We ran r2SCAN+U on Ti<sub>2</sub>LaCaO<sub>6</sub> (P2, No. 3) and found that its electron effective mass is 1.40 m_0.